Calculated properties

* Ra3MnO5 (I4/mcm): r2SCAN+U shifted to the HSE06 gap calculated blueshift of the absorption onset from the bandgap 0.03 eV, direct absorption onset at α = 10 μm⁻¹ 3.68 eV, α at 589 nm (direct transitions only) 0.00 per μm, theoretical maximum power conversion efficiency of a 0.5 μm thick solar cell from direct absorption 7.6 %
* Ti8CoSb2 (C2/m): r2SCAN meta-GGA DOS at the Fermi level (SOC included) 0.64 per eV per atom
* BaMg(SO4)2 (R-3), holes: HSE06+SOC (remark: The holes are so heavy that they may hop rather than move in bands, which the calculation assumes) thermopower at 900 K for a doping level of 1e+18 cm⁻³ 871 uV/K, thermopower at 900 K for a doping level of 1e+19 cm⁻³ 672 uV/K, thermopower at 900 K for a doping level of 1e+20 cm⁻³ 474 uV/K, thermopower at 900 K for a doping level of 1e+21 cm⁻³ 278 uV/K
* alumina (Al2O3) (C2/m), interstitial Au diffusion, θ-phase, q=+1: HSE06 hybrid DFT migration barrier along [0 1 0] 0.35 eV
* BaCa2I6 (R-3m), on the lattice of BaPb2I6: r2SCAN+rVV10 average nearest-neighbor distance 3.262 Å, mean distance d_avg of the 6 nearest atoms from the Ca site 3.193 Å
* RbCeScSe5 (Cmcm): r2SCAN+SOC spin-splitting energy ΔE (VB) 0.00 meV, spin-splitting parameter α of the valence band 0.00 eV Å, conduction-band spin splitting Δc 0.00 meV, SOC-induced spin-splitting parameter α (conduction band) 0.00 eV Å
* YAuAl (Pnma): r2SCAN meta-GGA resistivity × MFP, worst axis 28.2 ×10⁻¹⁶ Ω m²
* SnTa2O6 (C2/c): DD-r2SCANH with spin-orbit coupling DD-r2SCANH minimum direct gap minus fundamental gap 0.02 eV
* LiAcHf2N4 (Cmcm): r2SCAN meta-GGA heat of formation -1.68 eV per atom
* RhCuB (Fdd2): r2SCAN meta-GGA V/N 11.3 Å³ per atom
* C6H15BrN3NaO3 (P31c): r2SCAN+rVV10 E(VB) − E(VB−1) 0.00 eV
* In3AsTe3 (Cm): r2SCAN+SOC (remark: The undoped crystal's own electrons and holes change the coefficient by 10 μV/K or more up to 10¹⁸ per cm³ at 300 K, up to 10¹⁹ at 600 K and up to 10²⁰ at 900 K, and the second set's often at heavier doping and lower temperature too. Those values, of which some even have their sign reversed, hang on the gap, and on giving electrons and holes the same relaxation time. r2SCAN usually makes a gap too narrow. HSE06 gives these bands a gap of 0.37 eV) intrinsic electrical conductivity in the most conductive direction divided by the relaxation time at 300 K 0.27 ×10¹⁸ per Ω m s, intrinsic electrical conductivity in the most conductive direction divided by the relaxation time at 600 K 1.4 ×10¹⁸ per Ω m s, intrinsic electrical conductivity in the most conductive direction divided by the relaxation time at 900 K 3.2 ×10¹⁸ per Ω m s, electrical conductivity divided by relaxation time (undoped, second-best conducting axis, 300 K) 0.13 ×10¹⁸ per Ω m s, electrical conductivity divided by relaxation time (undoped, second-best conducting axis, 600 K) 0.88 ×10¹⁸ per Ω m s, electrical conductivity divided by relaxation time (undoped, second-best conducting axis, 900 K) 2.1 ×10¹⁸ per Ω m s
* Y2Pt3CuSn4 (P-4m2): r2SCAN meta-GGA DOS at the Fermi level (SOC included) 0.38 per eV per atom
* ZrNbSe4 (I-4m2), -0.5% uniaxial strain along [001]: DFT (PBEsol) DOS within ~0.2 eV of EF 0.388 states/eV per atom, direction-averaged ωp 3.082 eV, intraband plasma frequency ωp (E ∥ ab) 3.367 eV, direction-averaged resistivity scaling figure of merit (ρ0λ) 24.93 10⁻¹⁶ Ω m², (ρλ)_ab 21.09 10⁻¹⁶ Ω m², ρ0λ along c 39.27 10⁻¹⁶ Ω m²
* SrLa8Co2 (C2/m): r2SCAN meta-GGA number of 5d electrons per lanthanum atom in filled states 2.4, centre of gravity of the occupied La 5d states with respect to the Fermi energy -1.19 eV, number of 4f electrons per lanthanum atom in filled states 0.1, centre of gravity of the occupied La 4f states with respect to the Fermi energy -1.19 eV, number of 3d electrons per cobalt atom in filled states 7.9, centre of gravity of the occupied Co 3d states with respect to the Fermi energy -1.74 eV
* Rb2GeTe3O12 (R-3m): HSE06 hybrid DFT calculated energy gap 2.58 eV
* Ag3F (P21/m): r2SCAN meta-GGA plasma frequency 4.85 eV, √⟨v_F²⟩ 9.03 ×10⁵ m/s, ρ0λ product 20.2 ×10⁻¹⁶ Ω m², minimum unscreened plasma frequency 3.17 eV, plasma frequency along the direction where it is highest 7.01 eV, ρλ product along the best axis 10.3 ×10⁻¹⁶ Ω m²
* TiTaRe2Mo4 (R-3m): DFT (PBEsol) lowest zone-center optical phonon frequency (negative if imaginary) 128.2 1/cm, ab-plane electron-phonon resistivity at 300 K 6.405 μΩ-cm, phonon-limited resistivity along the c axis at 300 K 6.503 μΩ-cm, λ 0.184, electron mean free path (EMFP) at 300 K 20.78 nm
* MgZnSe2 (I-42d): DFT (PBEsol) effective mass of electrons 0.14 m0
* Ag3Cd2RuO6 (C2/m): r2SCAN meta-GGA principal component of the electric field gradient at the cadmium site 6.71 ×10²¹ V/m², electric field gradient asymmetry η at the cadmium nucleus 0.01, principal component of the electric field gradient at the ruthenium site 2.76 ×10²¹ V/m², electric field gradient asymmetry η at the ruthenium nucleus 0.01, absolute value of the nuclear quadrupole coupling constant of ruthenium 30.7 MHz, highest NQR transition frequency for Ru 9.21 MHz
* Tl2Mn3Te6 (C2/m): r2SCAN+rVV10 mean Bader effective charge QB of Tl 0.43 e, mean Bader effective charge QB of Mn 0.94 e, mean Bader effective charge QB of Te -0.61 e
* AuCu3-type YPd3: r2SCAN meta-GGA r2SCAN plasma frequency 4.73 eV, ρ(300 K) for 8 nm × 8 nm wire from r2SCAN 18.7 μΩ-cm, Ziman resistivity ρe-ph at T = 77 K (r²SCAN) 1.19 μΩ-cm, τ_Drude (300 K, r2SCAN) 32.2 fs, phonon-limited (1/ρ)(dρ/dT) at T = 300 K from r2SCAN 0.353 % per K, resistivity anisotropy ρ_max/ρ_min (r2SCAN) 1.00
* monocalcium aluminate (CaAl2O4) (P21/m), at 600 K: r2SCAN meta-GGA median mean free path Λ of thermal energy carriers 14 nm, median group velocity vg of the heat carriers 4.8 km/s, median τph (heat carriers) 2.5 ps
* Sr2AgP (R-3m): r2SCAN meta-GGA (remark: doubtful) harmonic average of the effective mass of holes over crystal directions 2.925 m0
* Ba2Cu6P3 (P-6m2): r2SCAN+rVV10 B0 87 GPa
* TiW3Mn4 (P-4m2), double counting: fixed, bands: r2scan, kelvin: 600: r2SCAN+DMFT at 600 K with a fixed double counting magnetic-ion contribution to the states at the poorer edge of the DMFT gap (0 if there is no gap or a wide band sets it) 0.00 %
* LuCuSi (P63/mmc): DFT (PBEsol) heat of formation -0.68 eV per atom
* I4mm Pb2ZrTiO6(100) [perovskite (110)] on I-42d CuGaSe2(110): r2SCAN+rVV10 shortest interatomic distance across the interface 1.85 Å, interface dipole potential -2.17 eV
* KMg4AsP2 (P4/mmm): r2SCAN meta-GGA minimum magnesium–phosphorus bond distance d_min 2.52 Å, minimum magnesium–arsenic bond distance d_min 2.76 Å, minimum potassium–phosphorus bond distance d_min 3.78 Å
* Tl2ThTe3 (C2/m): a photovoltaic cell's simulation (drift-diffusion, with HSE06's gap and AMSET on r2SCAN's bands) optical-to-electrical conversion efficiency under 520 nm laser irradiation 38.0 %, PV cell fill factor under monochromatic laser light at 520 nm 83 %, short-circuit responsivity under a 520 nm laser 409 mA/W, Voc under 520 nm laser irradiation 1.12 V
* Cd5Zn2Se7 (Cm), S_Se (site 1 of 7), 1 in 21: N12 calculated maximum bandgap in the neighbourhood of the Fermi energy 0.642 eV, calculated energy separation between the highest filled and lowest empty states 0.642 eV
* Fe69Zr13Ni11B7 glass: r2SCAN meta-GGA (remark: a learned potential made the glass) mass density 7.509 g cm⁻³, formation energy 0.018 eV per atom